U2HfS6 [C2/m] by r2SCAN+rVV10 => total magnetic moment per formula unit 4.00 μB
Sr<sub>2</sub>CaCu<sub>2</sub>O<sub>4</sub>Cl<sub>2</sub> [I4/mmm] by r2SCAN+U => total magnetic moment per formula unit 0.00 μB
Ta<sub>3</sub>C<sub>2</sub> [P6<sub>3</sub>mc] by DFT-r2SCAN => total magnetic moment per formula unit 0.00 μB
RbNiC2N2Br [I4/mmm, tetragonal] by DFT-r2SCAN => total magnetic moment per formula unit 0.00 μB